## LiBS2 (I-42d)
time-dependent LDA results
TDDFT principal electron energy-loss peak position: 20.8 eV

## MgBe2B2C (No. 139)
time-dependent LDA results
TDDFT principal electron energy-loss peak position: 20.3 eV

## Cu3Zr5Te12 (No. 164)
time-dependent r²SCAN results
TDDFT principal electron energy-loss peak position: 16.7 eV

## hexagonal LaCl3 (No. 176)
time-dependent LDA results
TDDFT principal electron energy-loss peak position: 26.0 eV